| crystal | symmetry | case | functional | result |
|---|---|---|---|---|
| orthorhombic Sc$_2$YO$_4$ | Cmcm | - | r²SCAN | ρ 4.86 g/cc; energy relative to the most stable decomposition products 32 meV per atom; cohesive energy per atom 7.01 eV per atom; N(E$_F$) 0.14 per eV per atom |
| monoclinic MoCuRbBr$_6$ | C2 | - | r2SCAN+U+rVV10 shifted to the HSE06 gap | calculated E$_{onset}$ − E$_g$ 0.21 eV; energy at which direct absorption first reaches 10 per micrometre 1.95 eV; optical absorption coefficient for vertical transitions at a wavelength of 589 nm 4.9 per μm; ideal PCE at 0.5 μm absorber thickness (direct transitions only) 23.8 % |
| SrNa2SiTe4 | I-42m | - | r²SCAN | formation enthalpy -0.97 eV per atom |
| monoclinic Sr$_2$CoCO$_3$F$_5$ | P2$_1$/c | - | r2SCAN+U | distance to the convex hull 37 meV per atom; ρ 4.20 g/cc |
| P21/m TaSe3(001) on P6/mmm SrPd5(10-10) | - | - | r2SCAN+rVV10 | ideal work of separation (W$_{sep}$) 1.57 J/m²; shortest film–substrate distance 2.43 Å; Φ(film) − Φ(substrate) 2.55 eV |
| trigonal InSiTe$_3$ | P-31m | substitutional Co impurity at the Te site, 1 in 18 | PBEsol+SOC | total magnetization of the cell 0.973 μB; largest local spin magnetic moment μ$_{spin}$ 1.097 μB; magnitude of the largest atomic orbital magnetic moment 0.124 μB |
| Yb5Ge4 | Pnma | - | r²SCAN | number of electrons in occupied 4p states per Ge atom 3.0; germanium 4p band centre (filled states only, Fermi level at zero) -1.96 eV |
| RhTeBr | - | substitutional S impurity at the Br site in a sheet, 1 in 12 | r²SCAN | substitution energy E$_{sub}$ 1.08 eV |
| hexagonal ZnKP | P6$_3$/mmc | at 600 K | r²SCAN | wavenumber below which vibrational modes carry 50% of the heat current 77 cm⁻¹; wavenumber below which vibrational modes carry 90% of the heat current 154 cm⁻¹ |
| Rb3W2Cl9 | P63/mmc | at 300 K | r2SCAN+U+rVV10 | a-axis phonon thermal conductivity κ$_{ph}$ 0.41 W m⁻¹ K⁻¹; κ$_L$,b 0.41 W m⁻¹ K⁻¹; c-axis phonon thermal conductivity k$_{ph}$ 0.45 W m⁻¹ K⁻¹ |
| monoclinic SnMgAg$_2$SeS$_3$ | Cm | - | HSE06 | calculated VBM–CBM gap 1.44 eV |
| tetragonal AuZr$_2$Ge$_2$ | P4/mbm | - | r²SCAN | number of electrons in occupied 4p states per Ge atom 3.0; germanium 4p band centre (filled states only, Fermi level at zero) -4.10 eV |
| Ca$_2$Al$_2$O$_5$(010) with a cubic HfO$_2$(110) overlayer | - | - | r2SCAN+rVV10 | ideal work of separation (W$_{sep}$) 2.18 J/m²; shortest film–substrate distance 1.76 Å; dipole-induced potential shift at the interface -0.49 eV |
| monoclinic IrLa$_4$O$_7$ | C2/m | - | r²SCAN | reflectivity difference ΔR between polarisations at λ = 633 nm 14 points; avg. imaginary dielectric constant from band-to-band transitions (800–2500 nm) 0.0; mean absorption cross section per unit volume of a small sphere in water at wavelengths from 700 to 1350 nm 10.0 μm² per μm³; mean absorption cross section per unit volume of a small sphere in water at wavelengths from 400 to 700 nm 2.8 μm² per μm³ |
| tetragonal ZnLiSr | P4/nmm | - | PET-OMat-S (machine-learned potential) | compression modulus 21 GPa |
| trigonal Nb$_2$Na$_2$Se$_3$O | P3m1 | - | PBEsol+DMFT | largest long-lived d-shell local moment in the paramagnetic state 0.074 μB; largest instantaneous d-shell magnetic moment 1.683 μB |